Computed values

| Compound | Symmetry | Functional | Theoretical bandgap [eV] |
|---|---|---|---|
| hexagonal In2RuZr6 | P-62m | OFR2 | 0.0 |
| Y2MnNpO8 | C2/m | r2SCAN meta-GGA | 0.7 |